Calculated properties

La₂GeTe₄ (Pnma) by r2SCAN+rVV10 -> unit cell volume (28 atoms) 954.0 Å³
Zn₃MgS₂Se₂ (Fmm2) by PET-OMat-S (machine-learned potential) -> cell volume 723.9 Å³, number of formula units Z 4
Ti₁₉Ge₄N₁₆ (R3̄m) by r²SCAN -> cell volume V (hexagonal axes) 1251 Å³, number of formula units Z 3, volume per atom 10.69 Å³
Pd₂SSe (P4̄m2) by TM -> cell volume V (4 atoms) 79.69 Å³
SnGe₅ (P6₃mc) by PET-OMAD-S (machine-learned potential) -> unit cell volume 296.3 Å³, number of atoms in the cell 12, volume per atom 24.69 Å³
In₃Pt₁₂Mn (P4/mmm) by r²SCAN -> unit cell volume (Z = 1) 253.9 Å³
Sn₄CuCoNi₂ (P3̄m1) by MACE-MPA-0 (machine-learned potential) -> unit cell volume 142.8 Å³, number of formula units Z 1
MgZnW2O8 (P2) by GGA-PBEsol -> unit cell volume 131.6 Å³, number of atoms in the cell 12
Al₇Co₂Mn₂ (C2/m) by PET-OMat-S (machine-learned potential) -> conventional cell volume 297.8 Å³, number of atoms in the cell 22, volume per atom 13.54 Å³
Ti₂MgO₄ spinel (Fd3̄m) by MACE-MPA-0 (machine-learned potential) -> unit cell volume (Z = 8) 621.2 Å³, volume per atom 11.09 Å³
MgCd2Bi2 (P-3m1) by GGA-PBEsol -> volume of the conventional unit cell (5 atoms) 139.1 Å³, volume per atom 27.82 Å³
Al₈Cr₄Th (I4/mmm) by DFT-LDA -> cell volume (26 atoms) 386.6 Å³, volume per atom 14.87 Å³
AlSc₂Si₂ (P4/mbm) by r²SCAN -> conventional cell volume (10 atoms) 173.3 Å³
BiCo₃La₆ (P2₁/m) by r²SCAN -> unit cell volume 572.8 Å³, number of atoms in the cell 20
AlGaIn₂P₄ (P3m1) by GGA-PBEsol -> cell volume V 182.1 Å³, number of formula units Z 1
GaAlIn₄N₆ (Pm) by GGA-PBEsol -> unit cell volume 166.0 Å³, number of formula units Z 1